First-principles data

[hybrid DFT (HSE06)] Ir₅CoAl₄, film with its surfaces parallel to the (110) planes, t ≈ 8 Å, outermost Co atoms replaced with Cu: density of states within about 0.2 eV of the Fermi level = 0.349 states/eV per atom, largest spin moment on one atom = 2.475 μB
[a test of r2SCAN+U's magnetic order (no splitting calculated)] CoTeO₄ (space group I4₁md) (remark: not an altermagnet): mean altermagnetic splitting in HSE06 = 0.000 eV
[DFT (r2SCAN)] MnRhCuSn (space group F4̄3m): interband ε2 (3 eV) = 9.9, interband ε2 (5 eV) = 8.1
[r2SCAN+rVV10] CuMnP₂S₆ (space group C2): energy above hull = 25 meV/atom, cohesive energy = 3.78 eV/atom, density = 3.14 g/cm³